DFT results

When LiTiCl₄ (I4̄m2, No. 119) is calculated with r2SCAN+rVV10, the unit cell volume (12 atoms) is 257.5 Å³.
When Al₂Se₃ (I4₁md, No. 109) is calculated with r2SCAN+D3(BJ), the unit cell volume is 541.9 Å³ and the number of atoms in the cell is 20.
We ran GGA-PBE on ordered Ga₀.₅Al₀.₅P₀.₅Sb₀.₅ (Pmm2, No. 25) and found that its unit cell volume (4 atoms) is 100.7 Å³.
When Ba₂Pt₂Pd₂P₃ (I4̄m2, No. 119) is calculated with GGA-PBEsol, the unit cell volume is 353.9 Å³ and the number of formula units Z is 2.
When tetragonal HfO₂ is calculated with optB88-vdW, the unit cell volume (Z = 2) is 67.71 Å³ and the volume per atom is 11.28 Å³.
We ran GGA-PBEsol on MnAu₂Ga (Pmmm, No. 47) and found that its unit cell volume (Z = 1) is 63.37 Å³.
We ran DFT-LDA on PtAl₃ (Pm3̄m, No. 221) and found that its unit cell volume is 58.29 Å³ and its number of formula units Z is 1.
We ran DFT-LDA on Sc₄HfZrSi₂O₁₄ (Cm, No. 8) and found that its unit cell volume is 551.3 Å³ and its number of formula units Z is 2.
We ran GGA-PBEsol on Ti2CuAl2 (I4mm) and found that its unit cell volume (10 atoms) is 147.1 Å³.
We ran r2SCAN meta-GGA on Rb₂TiClBr₅ (I4mm, No. 107) and found that its unit cell volume is 574.6 Å³, its number of atoms in the cell is 18 and its volume per atom is 31.92 Å³.
When Fe₄GaSb (P3m1, No. 156) is calculated with r2SCAN meta-GGA, the unit cell volume (6 atoms) is 81.42 Å³.
When ordered CsK₀.₅Rb₀.₅AgP (Pm, No. 6) is calculated with AM05, the unit cell volume (8 atoms) is 257.2 Å³ and the volume per atom is 32.15 Å³.
When La₃SbO₇ (Cmcm, No. 63) is calculated with r2SCAN meta-GGA, the unit cell volume (44 atoms) is 661.3 Å³.
When rutile NbO₂ is calculated with GGA-PBE, the unit cell volume is 72.00 Å³ and the number of formula units Z is 2.
We ran SevenNet-0 (machine-learned potential) on Ti₄TaN₅ (Immm, No. 71) and found that its unit cell volume (20 atoms) is 197.7 Å³.
We ran PET-OMat-S (machine-learned potential) on AgNiPdSn (P3m1, No. 156) and found that its unit cell volume is 76.00 Å³ and its number of formula units Z is 1.
We ran PET-OMat-S (machine-learned potential) on In₃Al₂Ga₂Sb₂As₅ (Cm, No. 8) and found that its unit cell volume (28 atoms) is 778.6 Å³.
When AgCd2GaS4 (Pmn21) is calculated with r2SCAN meta-GGA, the unit cell volume (16 atoms) is 375.2 Å³.
When NaMnS₂O₈ (P321, No. 150) is calculated with PBE+U, the unit cell volume is 163.9 Å³, the number of atoms in the cell is 12 and the volume per atom is 13.66 Å³.
We ran r2SCAN+rVV10 on FeV₅Te₁₂ (P2₁/m, No. 11) and found that its unit cell volume is 936.4 Å³ and its number of formula units Z is 2.
When KAgF3 (Pm-3m) is calculated with r2SCAN meta-GGA, the unit cell volume (Z = 1) is 80.30 Å³.
When Sc₂MnRh₃ (P3̄m1, No. 164) is calculated with PET-OMat-S (machine-learned potential), the unit cell volume is 95.47 Å³ and the number of atoms in the cell is 6.
When Zr₂SnSSe₅ (P3m1, No. 156) is calculated with HSE06+D3(BJ), the unit cell volume (9 atoms) is 213.0 Å³ and the volume per atom is 23.66 Å³.
When Y₃LuZn₂In₂ (I4mm, No. 107) is calculated with HSE06 hybrid DFT, the unit cell volume is 389.7 Å³, the number of formula units Z is 2 and the volume per atom is 24.36 Å³.